Computed values

Task: estimate the r2SCAN meta-GGA result for Hf3Zr3ZnSb2 (#189).
Answer: principal EFG component V_zz at the Hf site 6.04 ×10²¹ V/m², η of the EFG at Hf 0.93, absolute value of the nuclear quadrupole coupling constant of hafnium 492 MHz, highest pure quadrupole resonance frequency of hafnium 95.6 MHz, principal EFG component V_zz at the Zr site -6.84 ×10²¹ V/m² and η of the EFG at Zr 0.56

Q: What does r2SCAN+rVV10 give for Cr2Se2BrCl (Pmm2)?
A: The principal EFG component V_zz at the Br site is -21.6 ×10²¹ V/m², the η of the EFG at Br is 0.07, the absolute value of the nuclear quadrupole coupling constant of bromine is 161 MHz, the highest pure quadrupole resonance frequency of bromine is 80.8 MHz, the principal EFG component V_zz at the Cl site is -9.73 ×10²¹ V/m² and the η of the EFG at Cl is 0.48.

Task: estimate the r2SCAN meta-GGA result for huntite-type LaSc3(BO3)4.
Answer: principal EFG component V_zz at the La site -29.4 ×10²¹ V/m², η of the EFG at La 0.00, absolute value of the nuclear quadrupole coupling constant of lanthanum 146 MHz, highest pure quadrupole resonance frequency of lanthanum 31.4 MHz, principal EFG component V_zz at the Sc site -4.77 ×10²¹ V/m² and η of the EFG at Sc 0.37

Task: estimate the r2SCAN meta-GGA result for Sc8CP3Te3 (#166).
Answer: principal EFG component V_zz at the C site 0.15 ×10²¹ V/m², η of the EFG at C 0.00, principal EFG component V_zz at the P site -1.18 ×10²¹ V/m², η of the EFG at P 0.53, principal EFG component V_zz at the Te site 7.54 ×10²¹ V/m² and η of the EFG at Te 0.61

Q: What does r2SCAN+rVV10 give for C6H4CdN6O8Pb2 (C2/c)?
A: The principal EFG component V_zz at the Pb site is -30.5 ×10²¹ V/m², the η of the EFG at Pb is 0.38, the principal EFG component V_zz at the Cd site is -11.2 ×10²¹ V/m² and the η of the EFG at Cd is 0.66.

Q: What does r2SCAN meta-GGA give for CeMg2TiN4 (#31)?
A: The principal EFG component V_zz at the Ce site is 13.9 ×10²¹ V/m², the η of the EFG at Ce is 0.54, the principal EFG component V_zz at the Mg site is -1.45 ×10²¹ V/m², the η of the EFG at Mg is 0.59, the absolute value of the nuclear quadrupole coupling constant of magnesium is 6.98 MHz and the highest pure quadrupole resonance frequency of magnesium is 1.98 MHz.

Task: estimate the r2SCAN+rVV10 result for Rb2NaScBi2 (#72).
Answer: principal EFG component V_zz at the Bi site 19.7 ×10²¹ V/m², η of the EFG at Bi 0.04, absolute value of the nuclear quadrupole coupling constant of bismuth 201 MHz and highest pure quadrupole resonance frequency of bismuth 33.5 MHz

Task: estimate the r2SCAN meta-GGA result for Y2Pt2Bi (#127).
Answer: principal EFG component V_zz at the Y site 8.00 ×10²¹ V/m², η of the EFG at Y 0.46, principal EFG component V_zz at the Bi site 3.72 ×10²¹ V/m², η of the EFG at Bi 0.00, absolute value of the nuclear quadrupole coupling constant of bismuth 38.0 MHz and highest pure quadrupole resonance frequency of bismuth 6.33 MHz

Q: What does r2SCAN+rVV10 give for PdSnS4 (#10)?
A: The principal EFG component V_zz at the Sn site is 4.03 ×10²¹ V/m² and the η of the EFG at Sn is 0.63.

Q: What does r2SCAN meta-GGA give for K3Au5Pb (#74)?
A: The principal EFG component V_zz at the Pb site is 37.0 ×10²¹ V/m² and the η of the EFG at Pb is 0.17.

Task: estimate the r2SCAN meta-GGA result for Li4PdHfO6 (#5).
Answer: principal EFG component V_zz at the Hf site 6.80 ×10²¹ V/m², η of the EFG at Hf 0.16, absolute value of the nuclear quadrupole coupling constant of hafnium 554 MHz and highest pure quadrupole resonance frequency of hafnium 118 MHz

Task: estimate the r2SCAN meta-GGA result for KAc(NH2)4 (C2/c).
Answer: principal EFG component V_zz at the K site 1.36 ×10²¹ V/m², η of the EFG at K 0.58, absolute value of the nuclear quadrupole coupling constant of potassium 1.99 MHz, highest pure quadrupole resonance frequency of potassium 1.05 MHz, principal EFG component V_zz at the Ac site 10.2 ×10²¹ V/m² and η of the EFG at Ac 0.69

Q: What does r2SCAN meta-GGA give for Na3LiPb3O8 (#166)?
A: The principal EFG component V_zz at the Na site is -0.33 ×10²¹ V/m², the η of the EFG at Na is 0.47, the absolute value of the nuclear quadrupole coupling constant of sodium is 0.838 MHz, the highest pure quadrupole resonance frequency of sodium is 0.434 MHz, the principal EFG component V_zz at the Li site is 0.069 ×10²¹ V/m² and the η of the EFG at Li is 0.00.

Task: estimate the r2SCAN+rVV10 result for Ca3TeS2 (#164).
Answer: principal EFG component V_zz at the Te site 9.15 ×10²¹ V/m², η of the EFG at Te 0.00, principal EFG component V_zz at the S site -1.08 ×10²¹ V/m², η of the EFG at S 0.00, absolute value of the nuclear quadrupole coupling constant of sulfur 1.81 MHz and highest pure quadrupole resonance frequency of sulfur 0.907 MHz

Q: What does r2SCAN meta-GGA give for Y3InGa3 (#12)?
A: The principal EFG component V_zz at the In site is 6.03 ×10²¹ V/m², the η of the EFG at In is 0.90, the absolute value of the nuclear quadrupole coupling constant of indium is 113 MHz and the highest pure quadrupole resonance frequency of indium is 17.5 MHz.

Task: estimate the r2SCAN meta-GGA result for TiVCP (#187).
Answer: principal EFG component V_zz at the Ti site 0.21 ×10²¹ V/m², η of the EFG at Ti 0.00, absolute value of the nuclear quadrupole coupling constant of titanium 1.25 MHz, highest pure quadrupole resonance frequency of titanium 0.267 MHz, principal EFG component V_zz at the V site -1.40 ×10²¹ V/m² and η of the EFG at V 0.00

Task: estimate the r2SCAN meta-GGA result for Sr2CuAu6Al (#12).
Answer: principal EFG component V_zz at the Sr site 2.20 ×10²¹ V/m², η of the EFG at Sr 0.18, absolute value of the nuclear quadrupole coupling constant of strontium 16.2 MHz, highest pure quadrupole resonance frequency of strontium 2.70 MHz, principal EFG component V_zz at the Cu site -4.23 ×10²¹ V/m² and η of the EFG at Cu 0.69

Task: estimate the r2SCAN meta-GGA result for Sc4RhIr2Ga (#166).
Answer: principal EFG component V_zz at the Rh site 0.35 ×10²¹ V/m², η of the EFG at Rh 0.00, principal EFG component V_zz at the Ga site -0.26 ×10²¹ V/m², η of the EFG at Ga 0.00, absolute value of the nuclear quadrupole coupling constant of gallium 1.09 MHz and highest pure quadrupole resonance frequency of gallium 0.546 MHz

Q: What does r2SCAN meta-GGA give for Hf3CBi (#63)?
A: The principal EFG component V_zz at the C site is -0.48 ×10²¹ V/m², the η of the EFG at C is 0.33, the principal EFG component V_zz at the Bi site is -7.00 ×10²¹ V/m², the η of the EFG at Bi is 0.09, the absolute value of the nuclear quadrupole coupling constant of bismuth is 71.4 MHz and the highest pure quadrupole resonance frequency of bismuth is 11.9 MHz.

Task: estimate the r2SCAN meta-GGA result for Y5Zr3Ni16As12 (#189).
Answer: principal EFG component V_zz at the Zr site -4.31 ×10²¹ V/m², η of the EFG at Zr 0.43, absolute value of the nuclear quadrupole coupling constant of zirconium 18.3 MHz and highest pure quadrupole resonance frequency of zirconium 5.32 MHz

Q: What does r2SCAN meta-GGA give for Cu2NiSiS4 (#42)?
A: The principal EFG component V_zz at the Cu site is -1.59 ×10²¹ V/m², the η of the EFG at Cu is 0.23, the absolute value of the nuclear quadrupole coupling constant of copper is 8.47 MHz, the highest pure quadrupole resonance frequency of copper is 4.27 MHz, the principal EFG component V_zz at the Ni site is -6.45 ×10²¹ V/m² and the η of the EFG at Ni is 0.96.

Q: What does r2SCAN meta-GGA give for BaAg2Ga (#194)?
A: The principal EFG component V_zz at the Ga site is 5.03 ×10²¹ V/m², the η of the EFG at Ga is 0.00, the absolute value of the nuclear quadrupole coupling constant of gallium is 20.8 MHz and the highest pure quadrupole resonance frequency of gallium is 10.4 MHz.

Q: What does r2SCAN meta-GGA give for TmWC2 (#62)?
A: The principal EFG component V_zz at the W site is 20.8 ×10²¹ V/m² and the η of the EFG at W is 0.37.

Q: What does r2SCAN+rVV10 give for RaMn2Sb2 (I4/mmm)?
A: The principal EFG component V_zz at the Sb site is -0.84 ×10²¹ V/m², the η of the EFG at Sb is 0.00, the absolute value of the nuclear quadrupole coupling constant of antimony is 11.0 MHz and the highest pure quadrupole resonance frequency of antimony is 3.31 MHz.